DFT results

La₂MgIr₃Sb₄ (lanthanum magnesium iridium antimonide) in P-4m2 was studied in r2SCAN, where its unscreened free-carrier plasma energy ħω_p equals 3.78 eV, its lowest of the three principal unscreened plasma energies equals 2.63 eV, its ħω of the lowest plasmon equals 15.55 eV, its solar absorptance at zero transmittance equals 51 %, its VLT (10 nm film) equals 34 % and its width of the hyperbolic frequency range equals 0.00 eV.